DFT results

At the r²SCAN level, CuGaSnS4 in #82 shows a mean Bader charge (Cu) of 0.54 e, a mean Bader charge (Ga) of 1.30 e, a mean Bader charge (Sn) of 1.56 e and a mean Bader charge (S) of -0.85 e.
At the r²SCAN level, Tl2MgRh3F12 in #166 shows a mean Bader charge (Tl) of 0.91 e, a mean Bader charge (Mg) of 1.80 e, a mean Bader charge (Rh) of 1.56 e and a mean Bader charge (F) of -0.69 e.
At the r2SCAN+rVV10 level, C4H4N4O2Zn in #14 shows a mean Bader charge (Zn) of 1.33 e, a mean Bader charge (C) of 0.70 e, a mean Bader charge (O) of -1.26 e, a mean Bader charge (N) of -0.47 e and a mean Bader charge (H) of 0.08 e.
According to r2SCAN+U, orthoferrite TbFeO3 has a mean Bader charge (Tb) of 2.20 e, a mean Bader charge (Fe) of 1.89 e and a mean Bader charge (O) of -1.36 e.